With r2SCAN, we obtain for Ni6PdPt3 in P21/m, No. 11 a magnetic moment of 6.71 μB/formula unit.
Calculations on ZnH2Se2O8 in P21/c, No. 14 with r2SCAN+rVV10 yield a total spin moment per formula unit of 0.00 μB.